According to r²SCAN, Ir₃Zr₂Y (space group P4/mmm) has a bulk modulus B of 156 GPa.

According to r²SCAN, Mg₂Ge₂As₃P (space group C2) has a bulk modulus B of 62.1 GPa.